- monoclinic Ba2Al2As3 (C2/m): r²SCAN+rVV10 bulk modulus K 43 GPa
- monoclinic GaAl3P3Sb (Cm), ε = -3% along [010], all other strain components zero: r2SCAN softest optical mode frequency at q = 0 (negative if unstable) 61.99 1/cm
- monoclinic CsRb2UCl6 (P2_1/c): r²SCAN+U net magnetization 0.30 μB per atom
- Zn4SeS3 (P-43m), Li on Zn's site, in the growth that favours it most: r²SCAN with HSE06 band edges (remark: further charges may be stable) formation energy in the +1 charge state with the Fermi level at the valence band maximum 1.30 eV, formation energy in the 0 charge state with the Fermi level at the valence band maximum 1.14 eV, formation energy in the -1 charge state with the Fermi level at the valence band maximum 1.50 eV
- triclinic InMo7(P2O7)8 (P-1): r²SCAN+U net magnetization 0.16 μB per atom
- monoclinic Co2Ni3Rh2 (C2/m): r²SCAN + spin-orbit coupling μ_orb of Co (spins ∥ b) 0.083 Bohr magnetons
- Co3Se8 (R-3): r2SCAN mean atomic volume 18.1 Å^3/atom
- monoclinic La4IrPtSe2 (P2/m): r²SCAN+rVV10 spectral reflectance R(λ) at 450 nm 35 %, spectral reflectance R(λ) at 550 nm 26 %, spectral reflectance R(λ) at 633 nm 21 %, spectral reflectance R(λ) at 650 nm 22 %
- orthorhombic Sr2InAlS5 (Cmc2_1): r2SCAN electron effective mass for density of states calculations 0.43 mₑ, effective density of states in the conduction band at 300 K 7.1e+18 per cm³, energy offset of the second conduction band from the first 0.26 eV, effective mass of a hole (m*_h) 2.5 mₑ, density-of-states mass m_d* for holes 2.8 mₑ, effective density of states in the valence band at 300 K 1.2e+20 per cm³
- Ta2WC3 (P63mc): r2SCAN net magnetization 0.00 μB per atom
- tetragonal NdRhSi3 (I4mm): r2SCAN plasma frequency ω_p 4.4 eV, RMS Fermi speed 0.63 ×10⁶ m/s, ħω_ln 20 meV, coupling-weighted RMS phonon energy 26 meV, λ⟨(ħω)²⟩ 350 meV², phonon energy at 50% of the integrated e-ph coupling strength λ 17 meV
- Ca5Ag2Ge (I4/mcm): r2SCAN volume-normalized absorption cross section of a small nanosphere in water (400–700 nm) 33 μm²/μm³, volume-normalized absorption cross section of a small nanosphere in water (700–1350 nm) 7.9 μm²/μm³